Simulation summary

| Formula | Space group | Theory | Remark | Result | experiment |
|---|---|---|---|---|---|
| MgSc2HfO6 | R3, rhombohedral | DFT (r2SCAN) | - | high-frequency dielectric constant ε∞ 4.07; vibrational part of the static dielectric constant 12.5; index of refraction 2.02; Δn 0.062; reflectance in the transparent region below the gap 0.114; clamped-ion polarisability 14.0 Å³ per formula unit | - |
| CdIn2S4 | Fd-3m, cubic | revPBE+D3 | - | high-frequency dielectric constant ε∞ 6.94 | electronic permittivity = 6.5 |
| CsYMo2O8 | P2/c, monoclinic | hybrid DFT (HSE06) | - | high-frequency dielectric constant ε∞ 3.31; index of refraction 1.82; Δn 0.052; reflectance in the transparent region below the gap 0.084; clamped-ion polarisability 20.2 Å³ per formula unit | - |
| Ba3LaIrO6 | R-3c | DFT (r2SCAN) | - | high-frequency dielectric constant ε∞ 4.84; vibrational part of the static dielectric constant 12.5; index of refraction 2.20; Δn 0.164; reflectance in the transparent region below the gap 0.141; clamped-ion polarisability 24.8 Å³ per formula unit | - |
| Zn2PN3 | Cmc21 | hybrid DFT (HSE06) | - | high-frequency dielectric constant ε∞ 4.76; index of refraction 2.18; Δn 0.016; reflectance in the transparent region below the gap 0.138; clamped-ion polarisability 8.32 Å³ per formula unit | - |
| trirutile-type Li2TiF6 | - | hybrid DFT (HSE06) | - | high-frequency dielectric constant ε∞ 2.28; index of refraction 1.51; Δn 0.021; reflectance in the transparent region below the gap 0.041; clamped-ion polarisability 6.77 Å³ per formula unit | - |
| Cu2SiSe3 | Cc, monoclinic | DFT (r2SCAN) | - | high-frequency dielectric constant ε∞ 10.3; vibrational part of the static dielectric constant 1.94; index of refraction 3.21; Δn 0.242; reflectance in the transparent region below the gap 0.276; clamped-ion polarisability 22.4 Å³ per formula unit | - |
| Si5O(PO4)6 | R-3, rhombohedral | hybrid DFT (HSE06) | - | high-frequency dielectric constant ε∞ 2.39; index of refraction 1.55; Δn 0.024; reflectance in the transparent region below the gap 0.046; clamped-ion polarisability 32.7 Å³ per formula unit | - |
| NiGaCr4S8 | F-43m, cubic | r2SCAN and PBEsol+U | - | high-frequency dielectric constant ε∞ 10.7; vibrational part of the static dielectric constant 2.04; index of refraction 3.27; Δn 0.000; reflectance in the transparent region below the gap 0.283; clamped-ion polarisability 44.1 Å³ per formula unit | - |
| YSiTe3 | P-31m, trigonal | hybrid DFT (HSE06) | - | high-frequency dielectric constant ε∞ 7.49; index of refraction 2.74; Δn 0.472; reflectance in the transparent region below the gap 0.216; clamped-ion polarisability 27.1 Å³ per formula unit | - |
| BaMgO2 | P4/nmm, tetragonal | hybrid DFT (HSE06) | - | high-frequency dielectric constant ε∞ 3.55; index of refraction 1.88; Δn 0.043; reflectance in the transparent region below the gap 0.094; clamped-ion polarisability 6.62 Å³ per formula unit | - |
| Ag2CuF4 | Cmmm, orthorhombic | r2SCAN and HSE06 | has imaginary modes | high-frequency dielectric constant ε∞ 2.49; index of refraction 1.58; Δn 0.057; reflectance in the transparent region below the gap 0.050; clamped-ion polarisability 8.90 Å³ per formula unit; frequency of the highest polar LO mode 521 cm⁻¹ | - |
| La4Al2O9 | P21/c, monoclinic | DFT (r2SCAN) | - | high-frequency dielectric constant ε∞ 3.59; vibrational part of the static dielectric constant 11.5; index of refraction 1.89; Δn 0.033; reflectance in the transparent region below the gap 0.095; clamped-ion polarisability 26.2 Å³ per formula unit | - |
| CaCuP2O7 | P21/c | hybrid DFT (HSE06) | - | high-frequency dielectric constant ε∞ 2.83; index of refraction 1.68; Δn 0.059; reflectance in the transparent region below the gap 0.065; clamped-ion polarisability 11.7 Å³ per formula unit | - |
| AlF3 | Im-3, cubic | DFT (r2SCAN) | - | high-frequency dielectric constant ε∞ 1.90; vibrational part of the static dielectric constant 2.79; index of refraction 1.38; Δn 0.000; reflectance in the transparent region below the gap 0.025; clamped-ion polarisability 2.43 Å³ per formula unit | AlF3 (triclinic): refractive index = 1.38 (at 589 nm) |
| IrTaO4 | I41md, tetragonal | DFT (r2SCAN) | - | high-frequency dielectric constant ε∞ 7.79; vibrational part of the static dielectric constant 15.3; index of refraction 2.79; Δn 0.019; reflectance in the transparent region below the gap 0.223; clamped-ion polarisability 11.3 Å³ per formula unit | - |